Calculated properties

We ran DFT (r2SCAN) on rhombohedral Ba7SnB6O18 (space group No. 148) and found that its rms displacement of O along c at 298 K is 0.101 Å and its rms thermal displacement of O atoms normal to the c axis at 298 K is 0.110 Å.